* TaPt2 (#63): DFT-r2SCAN net magnetic moment 0.00 μB per formula unit
* Sc6N7 (#164): DFT-r2SCAN net magnetic moment 0.00 μB per formula unit
* MnIr4AlB2 (R-3m): DFT-r2SCAN net magnetic moment 0.00 μB per formula unit
* UAl3C3 (#194): DFT-r2SCAN net magnetic moment 0.00 μB per formula unit